Simulation summary

formula; space group; method; result
Sc2HfGa2; P4/mbm; DFT (r2SCAN); "stiffness matrix element C11 177 GPa; stiffness matrix element C12 50.1 GPa; stiffness matrix element C13 74.4 GPa; stiffness matrix element C33 109 GPa; stiffness matrix element C44 77.9 GPa; stiffness matrix element C66 63.0 GPa"
HfZr₂CoCu₂Al₃; Amm2, no. 38; DFT (r2SCAN); "stiffness matrix element C11 193 GPa; stiffness matrix element C12 118 GPa; stiffness matrix element C13 107 GPa; stiffness matrix element C22 215 GPa; stiffness matrix element C23 92.7 GPa; stiffness matrix element C33 221 GPa"
C₉H₁₃ClNO₂P; P-1, no. 2; r2SCAN+rVV10; "stiffness matrix element C44 8.5 GPa; stiffness matrix element C55 5.5 GPa; stiffness matrix element C66 4.4 GPa; stiffness matrix element C14 0.2 GPa; stiffness matrix element C15 0.2 GPa; stiffness matrix element C16 -1.3 GPa"
SrCuCrS₃; P2₁/m, no. 11; DFT (r2SCAN); "stiffness matrix element C11 81.7 GPa; stiffness matrix element C12 39.7 GPa; stiffness matrix element C13 51.4 GPa; stiffness matrix element C22 156 GPa; stiffness matrix element C23 36.3 GPa; stiffness matrix element C33 132 GPa"
BaY2Zn6; P6/mmm; DFT (r2SCAN); "stiffness matrix element C11 109 GPa; stiffness matrix element C12 41.7 GPa; stiffness matrix element C13 37.6 GPa; stiffness matrix element C33 62.7 GPa; stiffness matrix element C44 23.6 GPa"
Sr₂PdInO₆; P2₁/c, no. 14; DFT (r2SCAN); stiffness matrix element C46 2.2 GPa
Ni₂Rh₇Ir₂; P-1, no. 2; DFT (r2SCAN); "stiffness matrix element C44 154 GPa; stiffness matrix element C55 134 GPa; stiffness matrix element C66 151 GPa; stiffness matrix element C14 -7.5 GPa; stiffness matrix element C15 -36.0 GPa; stiffness matrix element C16 -15.9 GPa"
Bi2MgMnO6; P21/c; r2SCAN+U; "stiffness matrix element C11 281 GPa; stiffness matrix element C12 108 GPa; stiffness matrix element C13 110 GPa; stiffness matrix element C22 133 GPa; stiffness matrix element C23 49.0 GPa; stiffness matrix element C33 235 GPa"
C₆H₈Br₂HgN₂; P-1, no. 2; r2SCAN+rVV10; "stiffness matrix element C45 2.3 GPa; stiffness matrix element C46 0.5 GPa; stiffness matrix element C56 1.6 GPa"
Y₂TaNbSi₂; P-4m2, no. 115; DFT (r2SCAN); "stiffness matrix element C11 164 GPa; stiffness matrix element C12 127 GPa; stiffness matrix element C13 55.7 GPa; stiffness matrix element C33 187 GPa; stiffness matrix element C44 73.0 GPa; stiffness matrix element C66 112 GPa"
BiNb3(PO4)6; R3; DFT (r2SCAN); "stiffness matrix element C11 104 GPa; stiffness matrix element C12 30.5 GPa; stiffness matrix element C13 41.5 GPa; stiffness matrix element C33 70.5 GPa; stiffness matrix element C44 44.9 GPa; stiffness matrix element C14 -14.9 GPa"
Li₃Pr₂(BO₃)₃; P2₁/c, no. 14; DFT (r2SCAN); "stiffness matrix element C44 42.6 GPa; stiffness matrix element C55 38.5 GPa; stiffness matrix element C66 52.0 GPa; stiffness matrix element C15 -0.7 GPa; stiffness matrix element C25 -3.4 GPa; stiffness matrix element C35 0.1 GPa"
Sc₄RuAl₃; P4/mmm, no. 123; DFT (r2SCAN); "stiffness matrix element C11 157 GPa; stiffness matrix element C12 67.9 GPa; stiffness matrix element C13 77.6 GPa; stiffness matrix element C33 107 GPa; stiffness matrix element C44 88.7 GPa; stiffness matrix element C66 90.8 GPa"
SrLaMgIn; F-43m, no. 216; DFT (r2SCAN); "stiffness matrix element C11 49.7 GPa; stiffness matrix element C12 27.7 GPa; stiffness matrix element C44 32.4 GPa"
La₂AgIn₃; Cm, no. 8; DFT (r2SCAN); "stiffness matrix element C44 37.9 GPa; stiffness matrix element C55 24.7 GPa; stiffness matrix element C66 40.3 GPa; stiffness matrix element C15 -0.4 GPa; stiffness matrix element C25 7.8 GPa; stiffness matrix element C35 3.0 GPa"
LaAuSe; P4/nmm, no. 129; r2SCAN+rVV10; "stiffness matrix element C11 105 GPa; stiffness matrix element C12 59.6 GPa; stiffness matrix element C13 61.3 GPa; stiffness matrix element C33 115 GPa; stiffness matrix element C44 11.1 GPa; stiffness matrix element C66 38.4 GPa"
C₅H₁₆Cl₂O₉P₂Zn; P-1, no. 2; r2SCAN+rVV10; "stiffness matrix element C24 3.5 GPa; stiffness matrix element C25 3.9 GPa; stiffness matrix element C26 1.4 GPa; stiffness matrix element C34 -3.9 GPa; stiffness matrix element C35 -0.2 GPa; stiffness matrix element C36 2.2 GPa"
RbMnP₂O₇; P2₁/c, no. 14; r2SCAN+U; stiffness matrix element C46 -2.6 GPa
LaHfF₇; P2₁, no. 4; DFT (r2SCAN); "stiffness matrix element C11 77.1 GPa; stiffness matrix element C12 47.0 GPa; stiffness matrix element C13 25.8 GPa; stiffness matrix element C22 50.6 GPa; stiffness matrix element C23 15.9 GPa; stiffness matrix element C33 112 GPa"
Ca4AuInN2; Amm2; DFT (r2SCAN); "stiffness matrix element C11 120 GPa; stiffness matrix element C12 26.3 GPa; stiffness matrix element C13 38.4 GPa; stiffness matrix element C22 112 GPa; stiffness matrix element C23 28.0 GPa; stiffness matrix element C33 75.5 GPa"
BaIrSi; P4/nmm, no. 129; r2SCAN+rVV10; "stiffness matrix element C11 141 GPa; stiffness matrix element C12 41.3 GPa; stiffness matrix element C13 14.0 GPa; stiffness matrix element C33 28.4 GPa; stiffness matrix element C44 9.0 GPa; stiffness matrix element C66 74.3 GPa"
trichromium dicarbide; Pnma, no. 62; DFT (r2SCAN); "stiffness matrix element C44 206 GPa; stiffness matrix element C55 134 GPa; stiffness matrix element C66 219 GPa"
TiPt5; Cmmm; DFT (r2SCAN); "stiffness matrix element C44 93.6 GPa; stiffness matrix element C55 131 GPa; stiffness matrix element C66 121 GPa"
HgZnSe₂; Pna2₁, no. 33; r2SCAN+rVV10 and r2SCAN; "stiffness matrix element C11 85.6 GPa; stiffness matrix element C12 50.1 GPa; stiffness matrix element C13 39.9 GPa; stiffness matrix element C22 87.5 GPa; stiffness matrix element C23 41.5 GPa; stiffness matrix element C33 106 GPa"
YPtCu4; F-43m; DFT (r2SCAN); "stiffness matrix element C11 212 GPa; stiffness matrix element C12 111 GPa; stiffness matrix element C44 49.0 GPa"
Ca₂Au₂Zn₃; C2/m, no. 12; DFT (r2SCAN); "stiffness matrix element C11 94.2 GPa; stiffness matrix element C12 55.7 GPa; stiffness matrix element C13 32.3 GPa; stiffness matrix element C22 109 GPa; stiffness matrix element C23 74.1 GPa; stiffness matrix element C33 91.9 GPa"
Re₂P₅; P-1, no. 2; DFT (r2SCAN); "stiffness matrix element C24 -29.9 GPa; stiffness matrix element C25 15.1 GPa; stiffness matrix element C26 -5.5 GPa; stiffness matrix element C34 11.6 GPa; stiffness matrix element C35 18.2 GPa; stiffness matrix element C36 10.3 GPa"
Sc4Sn2C; I4/mmm; DFT (r2SCAN); "stiffness matrix element C11 190 GPa; stiffness matrix element C12 33.4 GPa; stiffness matrix element C13 33.5 GPa; stiffness matrix element C33 178 GPa; stiffness matrix element C44 31.3 GPa; stiffness matrix element C66 66.3 GPa"
Ba₂Al₇Ge; P-4m2, no. 115; DFT (r2SCAN); "stiffness matrix element C11 89.7 GPa; stiffness matrix element C12 36.3 GPa; stiffness matrix element C13 32.6 GPa; stiffness matrix element C33 110 GPa; stiffness matrix element C44 46.0 GPa; stiffness matrix element C66 33.8 GPa"
Ti₆Ge₅; Ibam, no. 72; DFT (r2SCAN); "stiffness matrix element C11 273 GPa; stiffness matrix element C12 90.7 GPa; stiffness matrix element C13 69.2 GPa; stiffness matrix element C22 292 GPa; stiffness matrix element C23 61.7 GPa; stiffness matrix element C33 247 GPa"
LaYCu₃; Cmcm, no. 63; DFT (r2SCAN); "stiffness matrix element C11 80.7 GPa; stiffness matrix element C12 56.2 GPa; stiffness matrix element C13 54.2 GPa; stiffness matrix element C22 93.1 GPa; stiffness matrix element C23 78.7 GPa; stiffness matrix element C33 97.2 GPa"
LaHf₄Se₈; R-3m, no. 166; r2SCAN+rVV10; "stiffness matrix element C11 125 GPa; stiffness matrix element C12 28.7 GPa; stiffness matrix element C13 31.8 GPa; stiffness matrix element C33 67.3 GPa; stiffness matrix element C44 31.5 GPa; stiffness matrix element C14 -14.9 GPa"